Formula	Symmetry	Theory	Effective LO phonon energy ħω_LO [meV]
tetragonal MgCaSi2P4	I-4, #82	DFT (r2SCAN)	36
orthorhombic SrGeOS	Pbcm, #57	DFT (r2SCAN)	46
orthorhombic strontium silver tin sulfide SrAg2SnS4	I222, #23	DFT (r2SCAN)	22
half-Heusler RhZrSb	-	DFT (r2SCAN)	30
tetragonal mercury beryllium sulfide HgBeS2	I-42d, #122	DFT (r2SCAN)	26
tetragonal Nb2NiRuSn2 intermetallic	I-42d, #122	DFT (r2SCAN)	34
AgAlO2	Pna21	DFT (r2SCAN)	51
monoclinic ZrSeS2	P21/m, #11	r2SCAN+rVV10 and r2SCAN	32
orthorhombic Dy2OS2	Pnma, #62	DFT (r2SCAN)	44
monoclinic PtP2S6	C2, #5	r2SCAN+rVV10 and r2SCAN	43
tetragonal Be(H2PO2)2 (beryllium hypophosphite)	P41212, #92	r2SCAN+rVV10 and r2SCAN	63
NbO2F	Ima2	DFT (r2SCAN)	83